DFT results

At the r2SCAN+rVV10 level, Cs2Rb5O2Br3 (I4/mmm) shows a cell volume (24 atoms) of 841.2 Å³ and a volume per atom of 35.05 Å³.
According to PBEsol, tetragonal LaCd₄ (I4/mmm, tetragonal) has a unit cell volume (10 atoms) of 244.7 Å³ and a volume per atom of 24.47 Å³.
At the r2SCAN level, monoclinic Ge₄Si₃C (Pm, monoclinic) shows a conventional cell volume (Z = 1) of 149.3 Å³.
According to r2SCAN, monoclinic CaBi₂SiO₆ (C2/c, monoclinic) has a conventional cell volume of 601.6 Å³, a number of atoms in the cell of 40 and a volume per atom of 15.04 Å³.